Computed values

[PET-OMAD-S (machine-learned potential)] SrB2C2 (space group I4/mcm): unit-cell volume = 231.8 Å³, number of formula units Z = 4
[DFT-r2SCAN] Cd₃Cr₉TeS₁₅ (space group Pm, monoclinic): unit-cell volume = 548.2 Å³, number of atoms in the cell = 28
[PET-MAD-S 1.6 (machine-learned potential)] Bi₂Se (space group I4₁/amd, tetragonal): unit-cell volume = 385.6 Å³, number of formula units Z = 4, volume per atom = 32.13 Å³
[DFT-PBEsol] ScTi₂B₄C (space group R3̄m, rhombohedral): unit-cell volume (hexagonal axes) = 222.7 Å³, number of atoms in the cell = 24, volume per atom = 9.280 Å³
[DFT-r2SCAN] AgMg2GaS4 (space group I-42m): unit-cell volume (Z = 2) = 353.8 Å³, volume per atom = 22.11 Å³
[vdW-DF3-opt1] beta-ditantalum nitride: unit-cell volume (Z = 3) = 119.0 Å³
[PET-MAD-S 1.6 (machine-learned potential)] Ga₂Al₃Sb₂As₃ (space group R3m, rhombohedral): unit-cell volume (hexagonal axes) = 760.0 Å³, number of atoms in the cell = 30
[SevenNet-0 (machine-learned potential)] LaPb₂TaO₆ (space group P4/mmm, tetragonal): unit-cell volume (10 atoms) = 163.4 Å³
[r2SCAN+rVV10] AgIn3P2Se2 (space group P-4m2): unit-cell volume (Z = 1) = 212.2 Å³
[Stillinger-Weber (force field)] Hg3ZnS2Se2 (space group P3m1): unit-cell volume = 201.1 Å³, number of formula units Z = 1
[DFT-r2SCAN] SrCaAl4O8 (space group Pm): unit-cell volume = 150.3 Å³, number of formula units Z = 1
[HSE12] RuCo₅ (space group P6̄2m, hexagonal) (remark: doubtful: the cell isn't fully relaxed): unit-cell volume (6 atoms) = 75.29 Å³
[DFT-r2SCAN] KGaBr₆ (space group P1, triclinic): unit-cell volume = 301.0 Å³, number of formula units Z = 1
[MACE-MPA-0 (machine-learned potential)] Pt2Pd3Ge2Sn3 (space group P3m1): unit-cell volume (Z = 1) = 208.0 Å³, volume per atom = 20.80 Å³
[PET-OMat-S (machine-learned potential)] ordered Sc₀.₅In₀.₅N (space group C2/m, monoclinic): unit-cell volume = 196.7 Å³, number of atoms in the cell = 16
[MACE-MPA-0 (machine-learned potential)] Y₃Ga₂InN₆ (space group Cm, monoclinic): unit-cell volume = 314.1 Å³, number of formula units Z = 2, volume per atom = 13.09 Å³
[DFT-PBEsol] spinel magnesium orthogermanate: unit-cell volume (56 atoms) = 563.7 Å³
[DFT-PBE] ordered Ta₀.₅Nb₀.₅C (space group P6̄, hexagonal): unit-cell volume = 146.6 Å³, number of atoms in the cell = 12, volume per atom = 12.22 Å³
[DFT-r2SCAN] Sc₃C (space group R3̄m, rhombohedral): unit-cell volume (hexagonal axes) = 237.7 Å³, number of atoms in the cell = 12
[DFT-r2SCAN] EuHfS₃ (space group Pnma, orthorhombic): unit-cell volume (20 atoms) = 451.6 Å³, volume per atom = 22.58 Å³
[DFT-PBEsol] AgAlPbO₄ (space group I4̄, tetragonal): unit-cell volume (42 atoms) = 686.2 Å³, volume per atom = 16.34 Å³
[PBE+U] CuZnFe₄O₈ (space group R3m, rhombohedral): unit-cell volume (hexagonal axes, Z = 3) = 461.2 Å³
[DFT-PBEsol] PdFe₄Ni₂ (space group P1̄, triclinic): unit-cell volume = 81.30 Å³, number of formula units Z = 1
[DFT-PBEsol] Hf₂TiWO₈ (space group Pmmm, orthorhombic): unit-cell volume = 139.7 Å³, number of atoms in the cell = 12
[DFT-r2SCAN] IrPd₂Pt₃ (space group C2/m, monoclinic): unit-cell volume = 358.3 Å³, number of atoms in the cell = 24
[DFT-HSE06] Sn2GeSi5 (space group P-42m): unit-cell volume = 190.0 Å³, number of atoms in the cell = 8, volume per atom = 23.75 Å³
[DFT-HSE06] AuCNS (space group R3m, rhombohedral): unit-cell volume (hexagonal axes) = 263.4 Å³, number of atoms in the cell = 12
[DFT-r2SCAN] RhPt₃Cu₂ (space group P4/mmm, tetragonal): unit-cell volume (6 atoms) = 83.16 Å³
[CHGNet 0.3.0 (machine-learned potential)] VZr (space group Pm3̄m, cubic) (remark: not the ground state): unit-cell volume = 36.84 Å³, number of atoms in the cell = 2
[DFT-r2SCAN] CoPdPt2 (space group R-3m): unit-cell volume (hexagonal axes) = 171.5 Å³, number of formula units Z = 3
[DFT-PBEsol] HfZr2NbN4 (space group P3m1): unit-cell volume = 90.63 Å³, number of formula units Z = 1
[PET-OMat-S (machine-learned potential)] ZrPbO₄ (space group I4₁/a, tetragonal): unit-cell volume = 300.6 Å³, number of formula units Z = 4